1. InAuNiSn (P3m1): r2SCAN unit cell volume (Z = 1) 78.34 Å³
2. HfIrGe (No. 187): HISS+SOC volume of the conventional unit cell (3 atoms) 48.65 Å³
3. Ca4Ag3Bi (No. 166): PET-OMat-S (machine-learned potential) cell volume V (hexagonal axes, 24 atoms) 654.7 Å³, volume per atom 27.28 Å³
4. RbLiS (No. 187): PBEsol unit cell volume 73.56 Å³, number of formula units Z 1, volume per atom 24.52 Å³
5. LuMoO4(IO3) (No. 143): r²SCAN+D4 cell volume V (Z = 1) 187.6 Å³
6. V2CGe (No. 12): r2SCAN volume of the conventional unit cell 96.20 Å³, number of formula units Z 2
7. L21 MnCo2Ge: PBE cell volume V (16 atoms) 188.3 Å³
8. Ag2CO3 (No. 194): r2SCAN cell volume (Z = 2) 162.4 Å³